the OsO2/AlN(10-10) contact was studied in r2SCAN with HSE06 band edges (remark: this method failed its lab check), where its electron Schottky barrier equals 3.06 eV and its hole Schottky barrier equals 2.55 eV.

Within r2SCAN+rVV10 with HSE06 band edges, P4/mbm Ta3B2(110) on Pnma SrCaGe(100) (remark: this method failed a lab check: a barrier's change between two metals on one substrate) is found to have an electron Schottky barrier of -0.21 eV and a hole Schottky barrier of 1.06 eV.